amorphous silicon boron oxynitride (Si0.76B0.24O1.561N0.213) by r2SCAN+rVV10 (remark: a learned potential made the glass; the cells have voids) -> average Born effective charge of B 2.08 e, average Born effective charge of N -1.89 e, average Born effective charge of O -1.62 e, average Born effective charge of Si 3.19 e
amorphous Si0.58B0.24Ge0.18O1.88 by r2SCAN+rVV10 (remark: a learned potential made the glass; the cells have voids) -> average Born effective charge of B 2.20 e, average Born effective charge of Ge 3.24 e, average Born effective charge of O -1.60 e, average Born effective charge of Si 3.26 e
amorphous Al0.65Hf0.19Ti0.16O1.68 by r2SCAN+rVV10 (remark: a learned potential made the glass) -> average Born effective charge of Al 2.97 e, average Born effective charge of Hf 4.67 e, average Born effective charge of O -2.10 e, average Born effective charge of Ti 4.39 e
amorphous Ta58Nb28Hf14 oxide by r2SCAN+rVV10 (remark: a learned potential made the glass) -> average Born effective charge of Hf 5.54 e, average Born effective charge of Nb 6.10 e, average Born effective charge of O -2.50 e, average Born effective charge of Ta 6.16 e
amorphous Se0.95Si0.05 by r2SCAN+rVV10 (remark: a learned potential made the glass) -> average Born effective charge of Se -0.12 e, average Born effective charge of Si 2.32 e
amorphous B0.36Ge0.34Si0.3O1.82 by r2SCAN+rVV10 (remark: a learned potential made the glass) -> average Born effective charge of B 2.23 e, average Born effective charge of Ge 3.22 e, average Born effective charge of O -1.59 e, average Born effective charge of Si 3.29 e
amorphous Te0.38Se0.35Si0.15Ge0.12 by r2SCAN+rVV10 (remark: a learned potential made the glass) -> average Born effective charge of Ge 2.07 e, average Born effective charge of Se -1.40 e, average Born effective charge of Si 2.36 e, average Born effective charge of Te -0.31 e
amorphous SiCNH (atomic ratio Si:C:N:H = 30:17:5:48, mass density 2.214 g cm⁻³) by r2SCAN+rVV10 (remark: a learned potential made the glass) -> average Born effective charge of C -2.22 e, average Born effective charge of H -0.41 e, average Born effective charge of N -2.60 e, average Born effective charge of Si 2.37 e